compound  symmetry  functional  result
Ru2VIn  P4/mmm  r²SCAN  Ru-site V_zz -0.51 ×10²¹ V/m²; Ru-site field-gradient asymmetry parameter 0.00; Ru quadrupolar coupling magnitude 5.67 MHz; highest pure quadrupole resonance frequency of ruthenium 1.70 MHz; V-site V_zz 1.31 ×10²¹ V/m²; V-site field-gradient asymmetry parameter 0.00
Tl3ZrBr7  Cm  r²SCAN+rVV10  Zr-site V_zz -0.42 ×10²¹ V/m²; Zr-site field-gradient asymmetry parameter 0.34; Zr quadrupolar coupling magnitude 1.77 MHz; highest pure quadrupole resonance frequency of zirconium 0.520 MHz
La2ScAl  P21/m  r²SCAN  Sc-site V_zz -1.46 ×10²¹ V/m²; Sc-site field-gradient asymmetry parameter 0.09; Sc quadrupolar coupling magnitude 7.77 MHz; highest pure quadrupole resonance frequency of scandium 1.66 MHz; Al-site V_zz 0.62 ×10²¹ V/m²; Al-site field-gradient asymmetry parameter 0.65
Y6AsP3Se2  C2/m  r²SCAN  As-site V_zz 0.98 ×10²¹ V/m²; As-site field-gradient asymmetry parameter 0.37; As quadrupolar coupling magnitude 7.37 MHz; highest pure quadrupole resonance frequency of arsenic 3.77 MHz; Se-site V_zz -0.75 ×10²¹ V/m²; Se-site field-gradient asymmetry parameter 0.09
LaMo2F11  Ibam  r²SCAN+U  La-site V_zz -5.03 ×10²¹ V/m²; La-site field-gradient asymmetry parameter 0.86; La quadrupolar coupling magnitude 25.1 MHz; highest pure quadrupole resonance frequency of lanthanum 4.95 MHz; Mo-site V_zz 14.3 ×10²¹ V/m²; Mo-site field-gradient asymmetry parameter 0.74
Sc4SbAsSe2  P2/m  r²SCAN  Sb-site V_zz 1.12 ×10²¹ V/m²; Sb-site field-gradient asymmetry parameter 0.87; Sb quadrupolar coupling magnitude 14.7 MHz; highest pure quadrupole resonance frequency of antimony 3.97 MHz; As-site V_zz 0.60 ×10²¹ V/m²; As-site field-gradient asymmetry parameter 0.29
CsMn2P2  I4/mmm  r²SCAN  Cs-site V_zz -6.22 ×10²¹ V/m²; Cs-site field-gradient asymmetry parameter 0.00; Cs quadrupolar coupling magnitude 0.516 MHz; highest pure quadrupole resonance frequency of cesium 0.111 MHz; Mn-site V_zz 5.00 ×10²¹ V/m²; Mn-site field-gradient asymmetry parameter 0.00
Ti2IrPt  P4/mmm  r²SCAN  Ti-site V_zz -0.40 ×10²¹ V/m²; Ti-site field-gradient asymmetry parameter 0.04; Ti quadrupolar coupling magnitude 2.39 MHz; highest pure quadrupole resonance frequency of titanium 0.513 MHz
TiNbO4  I41md  r²SCAN+U  Ti-site V_zz 3.34 ×10²¹ V/m²; Ti-site field-gradient asymmetry parameter 0.21; Ti quadrupolar coupling magnitude 19.9 MHz; highest pure quadrupole resonance frequency of titanium 4.25 MHz; Nb-site V_zz -2.92 ×10²¹ V/m²; Nb-site field-gradient asymmetry parameter 0.94
ordered K0.5Na0.5NpBr4  P-1  r²SCAN+U  K-site V_zz 1.21 ×10²¹ V/m²; K-site field-gradient asymmetry parameter 0.43; K quadrupolar coupling magnitude 1.77 MHz; highest pure quadrupole resonance frequency of potassium 0.910 MHz; Na-site V_zz 0.79 ×10²¹ V/m²; Na-site field-gradient asymmetry parameter 0.30
In12Ga2Sn5  C2/m  r²SCAN  Ga-site V_zz 3.20 ×10²¹ V/m²; Ga-site field-gradient asymmetry parameter 0.52; Ga quadrupolar coupling magnitude 13.2 MHz; highest pure quadrupole resonance frequency of gallium 6.89 MHz
BaS4O13  C2/c  r²SCAN  Ba-site V_zz 4.60 ×10²¹ V/m²; Ba-site field-gradient asymmetry parameter 0.13; Ba quadrupolar coupling magnitude 26.2 MHz; highest pure quadrupole resonance frequency of barium 13.2 MHz